Simulation summary

Compound; Space group; Functional; Result
TiCoRuGa; #216; DFT-r2SCAN; "cell volume V 207.5 Å³; number of atoms in the cell 16"
Y3AlO6; #36; DFT-HSE06; "cell volume V 519.6 Å³; number of atoms in the cell 40"
DyAgPb; #186; DFT-PBEsol; "cell volume V 146.3 Å³; number of formula units Z 2; volume per atom 24.38 Å³"
Pt5Ni; #123; OFR2; "cell volume V 86.30 Å³; number of formula units Z 1"
Ag2In2SeTe3; #38; PET-MAD-S 1.6 (machine-learned potential); "cell volume V 1045 Å³; number of atoms in the cell 32; volume per atom 32.64 Å³"
LiNb3O8; P21/c; r2SCAN0; cell volume V (48 atoms) 539.5 Å³
Mg2Cd2S3Se; #38; DFT-r2SCAN; "cell volume V 396.8 Å³; number of formula units Z 2"
KYS2; #166; DFT-r2SCAN; "cell volume V (hexagonal axes) 310.5 Å³; number of atoms in the cell 12; volume per atom 25.88 Å³"